Calculated properties

[r2SCAN meta-GGA] K2SrP4O12 (space group I-4), at 600 K: frequency below which heat is carried in 100 nm grains (50%) = 47 cm-1, frequency below which heat is carried in 100 nm grains (90%) = 518 cm-1
[r2SCAN meta-GGA] ZnAl₂SiO₆ (space group C2/c), at 300 K: frequency below which heat is carried in 100 nm grains (50%) = 82 cm-1, frequency below which heat is carried in 100 nm grains (90%) = 362 cm-1
[r2SCAN meta-GGA] LuZnPO (space group R3̄m), at 600 K: frequency below which heat is carried in 100 nm grains (50%) = 69 cm-1, frequency below which heat is carried in 100 nm grains (90%) = 140 cm-1
[r2SCAN meta-GGA] Eu₂(CN₂)Cl₂ (space group C2/m), at 600 K: frequency below which heat is carried in 100 nm grains (50%) = 50 cm-1, frequency below which heat is carried in 100 nm grains (90%) = 108 cm-1